Simulation summary

| Crystal | Space group | Theory | Formation energy referenced to the C2/m phases of MgBiS2Br and MgBiS2I [meV/atom] |
|---|---|---|---|
| Bi2BrIMg2S4 | Cm | vdW-DF-cx | -2.874 |